Calculated properties

HSE06+D3 gives PbThO4 (P21/c) a total magnetic moment per formula unit of 0.00 μB.

r2SCAN meta-GGA gives Li2US3 (C2/m) (remark: the magnetic order is undecided) a total magnetic moment per formula unit of 2.00 μB.

HSE06 hybrid DFT gives Ba3Hf2O7 (I4/mmm) a total magnetic moment per formula unit of 0.00 μB.

HSEsol predicts that L12 YPd3 has a total magnetic moment per formula unit of 0.00 μB.

r2SCAN+rVV10 predicts that Cs4Ta3Ni3As6 (C222) (remark: the magnetic order is undecided) has a total magnetic moment per formula unit of 0.15 μB.

r2SCAN meta-GGA predicts that Ba2Mn3P2O2 (I4/mmm) has a total magnetic moment per formula unit of 0.00 μB.

r2SCAN meta-GGA gives CsInSn2S6 (P-31m) a total magnetic moment per formula unit of 0.00 μB.

GGA-PBE gives HoNiBC (P4/nmm) (remark: 4f moments left out) a total magnetic moment per formula unit of 0.00 μB.